First-principles data

Q: What does PBEsol give for hexagonal OsB?
A: The unit cell volume is 20.42 Å³ and the number of atoms in the cell is 2.

Q: What does PET-OMAD-S (machine-learned potential) give for IrCu₂Al₃ in Cmmm?
A: The unit-cell volume (12 atoms) is 156.8 Å³.

Task: estimate the PBE+D3(BJ) result for Sn2S3Te in P3m1.
Answer: unit-cell volume (6 atoms) 146.5 Å³ and volume per atom 24.42 Å³

Q: What does MACE-MPA-0 (machine-learned potential) give for Ag₂CuSn in Pmm2?
A: The cell volume V is 142.9 Å³, the number of formula units Z is 2 and the volume per atom is 17.86 Å³.